Calculated properties

* alpha-bismuth ferrite: SevenNet-l3i5 (machine-learned potential) (remark: not the ground state) conventional cell volume (hexagonal axes) 388.1 Å³, number of formula units Z 6
* trigonal sodium chromium telluride NaCrTe2 [P-3m1]: r²SCAN conventional cell volume 105.5 Å³, number of atoms in the cell 4
* NiAs-type nickel bismuthide [P63/mmc]: SevenNet-l3i5 (machine-learned potential) conventional cell volume (Z = 2) 79.04 Å³, volume per atom 19.76 Å³
* monoclinic lead ruthenium oxide PbRuO3 [P21/m]: HSEsol conventional cell volume (Z = 2) 129.1 Å³, volume per atom 12.91 Å³
* monoclinic SrTiP2O8 [C2/m]: MACE-MPA-0 (machine-learned potential) conventional cell volume (24 atoms) 325.4 Å³
* tetragonal aluminum tantalate [I41/amd]: r²SCAN conventional cell volume 253.7 Å³, number of formula units Z 4
* GaAl3Sb4 [Pmm2]: PET-MAD-S 1.6 (machine-learned potential) conventional cell volume 235.2 Å³, number of formula units Z 1
* hexagonal Au-Ag compound AuAg [P-6m2]: EAM (force field) conventional cell volume 33.69 Å³, number of formula units Z 1, volume per atom 16.85 Å³
* orthorhombic LaCe3O4Se3 [Amm2]: r²SCAN conventional cell volume 452.3 Å³, number of formula units Z 2, volume per atom 20.56 Å³
* hexagonal calcium yttrium silicide CaYSi4 [P6/mmm]: PBEsol conventional cell volume 114.7 Å³, number of atoms in the cell 6
* trigonal Ag-Pd compound Ag8Pd [P-3m1]: PBEsol conventional cell volume (9 atoms) 147.6 Å³
* trigonal Ca-Ni compound Ca8Ni [P-3m1]: PBE conventional cell volume (9 atoms) 346.1 Å³
* orthorhombic potassium cyanide [Pmmn]: PET-OMat-S+D3(BJ) (machine-learned potential) conventional cell volume (Z = 2) 135.2 Å³, volume per atom 22.53 Å³
* monoclinic manganese(III) chloride [C2/c]: r2SCAN+rVV10 conventional cell volume 339.0 Å³, number of formula units Z 4
* rhombohedral scandium yttrium indium oxide ScY2InO6 [R3]: r²SCAN conventional cell volume (hexagonal axes) 398.5 Å³, number of atoms in the cell 30
* orthorhombic hafnium tantalum oxide HfTa3O8 [Pmmm]: PET-MAD-S 1.6 (machine-learned potential) conventional cell volume 142.2 Å³, number of formula units Z 1, volume per atom 11.85 Å³
* orthorhombic platinum rhodium germanide Pt2RhGe [Fmmm]: r²SCAN conventional cell volume 473.0 Å³, number of formula units Z 8
* trigonal scandium titanium oxide Sc2Ti4O9 [P-3c1]: r²SCAN conventional cell volume (Z = 2) 325.2 Å³
* L11 NiCu [R-3m]: EAM (force field) conventional cell volume (hexagonal axes) 67.95 Å³, number of atoms in the cell 6, volume per atom 11.32 Å³
* tetragonal In2AlPSb2 [I-4m2]: PET-OMAD-S (machine-learned potential) conventional cell volume 353.6 Å³, number of atoms in the cell 12, volume per atom 29.46 Å³
* tetragonal EuRu2GeAs [I4mm]: r²SCAN conventional cell volume (Z = 2) 184.3 Å³
* monoclinic potassium lanthanum lutetium sulfide K2LaLuS4 [C2/m]: PBE conventional cell volume 435.7 Å³, number of atoms in the cell 16, volume per atom 27.23 Å³
* rhombohedral tin germanide SnGe3 [R3m]: revTPSS conventional cell volume (hexagonal axes, 12 atoms) 294.0 Å³, volume per atom 24.50 Å³
* Ir10CoAu [C2/m]: OFR2 conventional cell volume 338.1 Å³, number of formula units Z 2, volume per atom 14.09 Å³
* CeOsSi3 [I4mm]: optB86b-vdW conventional cell volume 176.1 Å³, number of atoms in the cell 10, volume per atom 17.61 Å³
* rhombohedral francium lead fluoride FrPbF3 [R3c]: PET-MAD-S 1.6 (machine-learned potential) (remark: doubtful) conventional cell volume (hexagonal axes, Z = 6) 685.9 Å³
* tetragonal Mn-Pt-Ni compound MnPtNi2 [P4/mmm]: SevenNet-0 (machine-learned potential) conventional cell volume 50.02 Å³, number of formula units Z 1, volume per atom 12.51 Å³
* strontium carbide-II: PBEsol conventional cell volume (12 atoms) 224.8 Å³
* V3Se4 [C2/m]: PBEsol conventional cell volume (14 atoms) 238.6 Å³
* trigonal potassium yttrium selenide KYSe2 [P-3m1]: r²SCAN conventional cell volume (4 atoms) 117.9 Å³, volume per atom 29.49 Å³
* tetragonal calcium palladium fluoride CaPdF4 [I4/mcm]: HSE06 conventional cell volume 327.6 Å³, number of atoms in the cell 24
* tetragonal Al4AsS3 [I4/mmm]: LDA conventional cell volume (16 atoms) 268.7 Å³